Calculated properties

CuFeCrS4 (P4122) / r2SCAN meta-GGA / bulk modulus 95 GPa
Sc3Ru3Ga2B (No. 189) / r2SCAN meta-GGA / bulk modulus 152 GPa